Simulation summary

r2SCAN with the coupling to phonons run on La3CoGa10 in Immm, spin-orbit: if heavy finished: r2SCAN electronic specific heat coefficient γ, including any spin-orbit correction = 16.46 mJ/(mol K²)
r2SCAN with the coupling to phonons run on ZrScN₂ in R-3m, no. 166, spin-orbit: if heavy finished: r2SCAN electronic specific heat coefficient γ, including any spin-orbit correction = 3.53 mJ/(mol K²)
r2SCAN with the coupling to phonons run on GaZn₃O₄ in I-42m, no. 121 finished: r2SCAN electronic specific heat coefficient γ, including any spin-orbit correction = 2.43 mJ/(mol K²)
r2SCAN with the coupling to phonons run on Ni₃Sr₂ in Cmce, no. 64 finished: r2SCAN electronic specific heat coefficient γ, including any spin-orbit correction = 6.60 mJ/(mol K²)
Eliashberg theory (on r2SCAN's linear response, with PBEsol's spin-orbit correction) run on La4PtSe3 in Cmmm finished: r2SCAN electronic specific heat coefficient γ, including any spin-orbit correction = 15.54 mJ/(mol K²), T_c (anisotropic Eliashberg, r2SCAN, any SOC correction included) = 0.0 K, electron-phonon coupling parameter λ_el-ph = 0.34, superconducting transition temperature from isotropic Eliashberg theory = 0.0 K, λ⟨ω²⟩ (r2SCAN, with any SOC correction) = 49 meV², r2SCAN logarithmically averaged phonon energy ħω_log, with the spin-orbit coupling correction if any = 10.1 meV
Eliashberg theory (on r2SCAN's linear response, with PBEsol's spin-orbit correction) run on PtLuSi in Pnma, no. 62 finished: r2SCAN electronic specific heat coefficient γ, including any spin-orbit correction = 3.53 mJ/(mol K²), T_c (anisotropic Eliashberg, r2SCAN, any SOC correction included) = 0.5 K, electron-phonon coupling parameter λ_el-ph = 0.43, T_c from the isotropic Eliashberg equations using r2SCAN with any SOC correction applied = 0.5 K, clean-limit London penetration depth (r2SCAN, with any spin-orbit correction) = 61 nm, r2SCAN superconducting coherence length in the clean limit, including any spin-orbit correction = 1155 nm